When AuAg2Sn (P4/mmm) is calculated with N12, the resistivity times mean free path, ρλ (in the basal plane) is 9.459 10⁻¹⁶ Ω m² and the resistivity times mean free path, ρλ (along c) is 10.11 10⁻¹⁶ Ω m².
When LaAu2ZnAl2 (P-3m1, no. 164) is calculated with DFT (PBEsol), the resistivity times mean free path, ρλ (in the basal plane) is 10.77 10⁻¹⁶ Ω m², the resistivity times mean free path, ρλ (along c) is 18.52 10⁻¹⁶ Ω m², the Poisson's ratio (Hill average) is 0.355, the longitudinal speed of sound in a polycrystal is 3.885 km/s, the transverse speed of sound in a polycrystal is 1.843 km/s and the elastic Debye temperature is 228.6 K.
We ran r2SCAN meta-GGA on NiZnAl (P4_2/mmc, no. 131) (in the NiZnGa lattice) and found that its resistivity times mean free path, ρλ (in the basal plane) is 9.230 10⁻¹⁶ Ω m² and its resistivity times mean free path, ρλ (along c) is 13.48 10⁻¹⁶ Ω m².